When NaLi3Ce2Se6 [C2/m] is calculated with r2SCAN meta-GGA, the shortest Ce–Se distance is 2.70 Å, the shortest Li–Se distance is 2.71 Å and the shortest Na–Se distance is 2.95 Å.

When Ag4IBr2Cl [I-42m] is calculated with r2SCAN+rVV10, the shortest Ag–Cl distance is 2.58 Å, the shortest Ag–Br distance is 2.69 Å and the shortest Ag–I distance is 2.80 Å.

When CeTcPH [P4/nmm] is calculated with r2SCAN meta-GGA, the shortest Tc–P distance is 2.36 Å and the shortest Ce–H distance is 2.43 Å.

When K3Ca2HfO6 [C2/m] is calculated with r2SCAN meta-GGA, the shortest Hf–O distance is 2.12 Å, the shortest Ca–O distance is 2.37 Å and the shortest K–O distance is 2.68 Å.

We ran r2SCAN+rVV10 on KRhUSe3 [Cmcm] and found that its shortest Rh–Se distance is 2.44 Å, its shortest U–Se distance is 2.82 Å and its shortest K–Se distance is 3.27 Å.

When CrB2O6 [Ibam] is calculated with r2SCAN meta-GGA, the shortest B–O distance is 1.38 Å and the shortest Cr–O distance is 1.65 Å.

When C7H5CuN6S [P2_1/c] is calculated with r2SCAN+rVV10, the shortest Cu–N distance is 1.90 Å.

When HfTi4Ir5 [P4/mmm] is calculated with r2SCAN meta-GGA, the shortest Ti–Ir distance is 2.64 Å and the shortest Hf–Ir distance is 2.89 Å.

We ran r2SCAN meta-GGA on Ta2AlC MAX phase and found that its shortest Ta–C distance is 2.18 Å and its shortest Ta–Al distance is 2.85 Å.

We ran r2SCAN+rVV10 on Nb2SiTe4 [P2_1/c] and found that its shortest Si–Te distance is 2.71 Å and its shortest Nb–Si distance is 2.76 Å.

When LiMnInCl4 [P2_1/m] is calculated with r2SCAN+U+rVV10, the shortest Li–Cl distance is 2.27 Å, the shortest Mn–Cl distance is 2.49 Å and the shortest In–Cl distance is 2.88 Å.

When Pd5Ag [Pmmn] is calculated with r2SCAN meta-GGA, the Pd–Pd nearest-neighbor distance is 2.76 Å and the shortest Pd–Ag distance is 2.79 Å.

We ran r2SCAN meta-GGA on Y2CuGa12 [P4/nbm] and found that its Ga–Ga nearest-neighbor distance is 2.41 Å, its shortest Cu–Ga distance is 2.50 Å and its shortest Y–Ga distance is 3.11 Å.

We ran r2SCAN+rVV10 on Cs3InBr6 [P4_2/m] and found that its shortest In–Br distance is 2.67 Å and its shortest Cs–Br distance is 3.59 Å.

When Li2Y2PaS6 [C2/m] is calculated with r2SCAN meta-GGA, the shortest Pa–S distance is 2.70 Å, the shortest Y–S distance is 2.72 Å and the shortest Li–S distance is 2.73 Å.

When Rb2Pb2USe6 [C2/m] is calculated with r2SCAN+rVV10, the shortest U–Se distance is 2.69 Å, the shortest Pb–Se distance is 3.02 Å and the shortest Rb–Se distance is 3.41 Å.

When AcAu3Si [I4mm] is calculated with r2SCAN meta-GGA, the shortest Au–Si distance is 2.41 Å and the shortest Ac–Au distance is 3.37 Å.

We ran r2SCAN+rVV10 on Rb5IBr4 [Immm] and found that its shortest Rb–Br distance is 3.41 Å and its shortest Rb–I distance is 3.48 Å.

When ZnSnSi2O6 [C2/c] is calculated with r2SCAN meta-GGA, the shortest Si–O distance is 1.61 Å, the shortest Zn–O distance is 1.92 Å and the shortest Sn–O distance is 2.15 Å.

We ran r2SCAN+rVV10 on C12H11F3N6 [P-1] and found that its shortest C–H distance is 1.08 Å, its shortest C–N distance is 1.16 Å and its shortest C–F distance is 1.34 Å.

We ran r2SCAN+rVV10 on InPuBr4 [C2/c] and found that its shortest Pu–Br distance is 2.81 Å and its shortest In–Br distance is 3.19 Å.

We ran r2SCAN+U on Sr2Cu2CoAlO7 [Ima2] and found that its shortest Al–O distance is 1.82 Å, its shortest Co–O distance is 1.83 Å, its shortest Cu–O distance is 1.96 Å and its shortest Sr–O distance is 2.42 Å.

We ran r2SCAN meta-GGA on Ca2CoPt3Ge4 [P-4m2] and found that its shortest Co–Ge distance is 2.46 Å, its shortest Pt–Ge distance is 2.46 Å and its shortest Ca–Ge distance is 3.23 Å.

When La6CoPdPt2 [R3] is calculated with r2SCAN meta-GGA, the shortest La–Co distance is 2.82 Å, the shortest Pd–Pt distance is 2.89 Å and the shortest La–Pt distance is 2.93 Å.